Sr5V2N6 (C2/c) by r2SCAN => electron effective mass m* 1.70 m_e
C8H6FKO3 (P21/c) by r2SCAN+rVV10 => electron effective mass m* 3.30 m_e
KAgCr2O7 (Pnma) by r2SCAN => electron effective mass m* 4.90 m_e
rhombohedral AuScO2 (R-3m, rhombohedral) by r2SCAN => electron effective mass m* 0.64 m_e
tetragonal RbCdCl2Br (P4/mmm, tetragonal), +2% [001] uniaxial strain, lateral dimensions fixed by r2SCAN => electron effective mass m* 0.24 m_e
rhombohedral SrPbF6 (R-3, rhombohedral) by HSE06 => electron effective mass m* 0.90 m_e
SnP2O7 (P21/c) by r2SCAN => electron effective mass m* 0.66 m_e
rhombohedral BeZnSeTe (R3m, rhombohedral) by PBEsol => electron effective mass m* 0.14 m_e
orthorhombic ScVO4 (Cmcm, orthorhombic) by HSE06 => electron effective mass m* 1.05 m_e
monoclinic KLiWS4 (P21/m, monoclinic) by r2SCAN+rVV10 => electron effective mass m* 1.30 m_e
triclinic C20H20S2 (P-1, triclinic) by LDA => electron effective mass m* 2.79 m_e
monoclinic Cs2IBr3 (Cm, monoclinic) by WC (remark: doubtful) => electron effective mass m* 1.24 m_e
La3AlO6 (Cmc21) by r2SCAN => electron effective mass m* 2.80 m_e
Ba3Fe2TiO9 (P-3m1) by r2SCAN+U => electron effective mass m* 5.60 m_e
triclinic DyCuW2O8 (P-1, triclinic) by r2SCAN => electron effective mass m* 1.70 m_e
rhombohedral AlB4N5 (R3m, rhombohedral) by PBEsol => electron effective mass m* 0.50 m_e
tetragonal Li2BeGeS4 (I-4, tetragonal) by r2SCAN => electron effective mass m* 0.95 m_e
rhombohedral Rb4NaH5 (R-3m, rhombohedral) by r2SCAN (remark: doubtful) => electron effective mass m* 0.50 m_e
monoclinic MnC6N2H4Br2 (P21, monoclinic) by r2SCAN+rVV10 => electron effective mass m* 5.40 m_e
ScAgSnS3 (Cmc21) by PBEsol => electron effective mass m* 0.40 m_e
orthorhombic ZnSiO3 (Cmcm, orthorhombic) by vdW-DF => electron effective mass m* 0.28 m_e
olivine-type Ca2GeS4 by r2SCAN+rVV10 => electron effective mass m* 1.10 m_e
BaLi4Se3 (Cmcm) by optPBE-vdW => electron effective mass m* 0.63 m_e
hexagonal La3TcO6(BO3) (P63, hexagonal) by r2SCAN => electron effective mass m* 15.00 m_e